Simulation summary

compound; space group; method; remark; result
SnPb3F4Br4; No. 8; optB88-vdW; doubtful: the cells may differ in a second way, such as a distortion that only some of them made, so their differences needn't come from the stated change; "cell volume V 675.4 Å³; number of formula units Z 2"
FeNi8Si2; No. 71; r²SCAN; -; "volume of the unit cell 240.7 Å³; number of atoms in the cell 22"
Ta8Li; I4/mmm; PET-OMAD-S (machine-learned potential); -; "conventional cell volume 308.7 Å³; number of formula units Z 2"
Lu6Ni2Pd; No. 71; r²SCAN; -; unit cell volume (Z = 4) 789.8 Å³
Nb2AlSiGe; No. 44; optPBE-vdW; -; "volume of the conventional unit cell 163.5 Å³; number of atoms in the cell 10"
CaTi4N6; No. 12; r²SCAN; -; unit cell volume (22 atoms) 242.0 Å³
Li6Mg3Hf2Zr4N12; C2/m; r²SCAN; -; "unit-cell volume (Z = 2) 573.5 Å³; volume per atom 10.62 Å³"
orthorhombic barium orthosilicate; No. 62; SCAN; -; "unit cell volume 446.3 Å³; number of atoms in the cell 28"
BaPbZr2O6; No. 123; GGA-PBEsol; -; "volume of the unit cell 144.3 Å³; number of atoms in the cell 10"
Y3CH2Cl2; No. 156; GGA-PBE; -; unit cell volume (8 atoms) 154.2 Å³
Ga5N3As2; No. 160; GGA-PBEsol; -; "unit cell volume (hexagonal axes) 461.9 Å³; number of formula units Z 3"
Li2GeTe3; Imm2; BLYP; -; unit-cell volume (Z = 2) 395.6 Å³
rutile-type iridium oxide; -; GGA-PBEsol; -; unit-cell volume (6 atoms) 63.06 Å³
Nb11Ta; No. 65; r²SCAN; -; "cell volume V 432.6 Å³; number of atoms in the cell 24"
zinc-blende gallium arsenide; -; bond-order (force field); -; unit cell volume (Z = 4) 181.7 Å³
Ti6Ir5Cu; Cmmm; r²SCAN; -; "conventional cell volume 353.8 Å³; number of atoms in the cell 24"
TaVO5; No. 107; GGA-PBEsol; -; "unit-cell volume (14 atoms) 237.3 Å³; volume per atom 16.95 Å³"
NaAg3ZrS4; P-43m; HSE06; -; "cell volume 232.6 Å³; number of atoms in the cell 9; volume per atom 25.85 Å³"
LaGaO3; Pm-3m; r²SCAN; -; "cell volume V 58.53 Å³; number of formula units Z 1"
Mg2B; P-3m1; r²SCAN; -; "volume of the conventional unit cell 94.55 Å³; number of atoms in the cell 6"
BaPdCl4; No. 36; HSE06; -; "unit cell volume 702.5 Å³; number of atoms in the cell 24"
cerium hexaboride; No. 221; HSEsol; -; "cell volume 69.30 Å³; number of formula units Z 1"
Cs2NaVI6; No. 12; r2SCAN+rVV10; -; "unit cell volume 812.8 Å³; number of formula units Z 2"
Sr2Ni4CuSb3; No. 115; SevenNet-l3i5 (machine-learned potential); -; conventional cell volume (10 atoms) 198.2 Å³
In6BrCl5; No. 12; r2SCAN+rVV10; -; "volume of the unit cell (Z = 2) 709.9 Å³; volume per atom 29.58 Å³"
Sr3In2As4; No. 12; HSE06; -; "cell volume (18 atoms) 549.6 Å³; volume per atom 30.53 Å³"
Ti4Se3S; No. 5; GFN1-xTB (tight binding); -; "unit cell volume 284.8 Å³; number of formula units Z 2; volume per atom 17.80 Å³"
NbTaC; No. 160; GGA-PBEsol; -; unit cell volume (hexagonal axes, Z = 3) 124.2 Å³
beta-cobalt pyrophosphate; -; HSE06; -; conventional cell volume (Z = 2) 239.6 Å³
MgPdO3; No. 148; r²SCAN; -; "cell volume V (hexagonal axes, Z = 6) 315.2 Å³; volume per atom 10.51 Å³"
potassium hydrogen selenite; No. 2; MACE-MPA-0 (machine-learned potential); -; "unit-cell volume 192.4 Å³; number of atoms in the cell 12"
VHf3NbC5; No. 44; PET-MAD-S 1.6 (machine-learned potential); -; "unit-cell volume 230.0 Å³; number of formula units Z 2"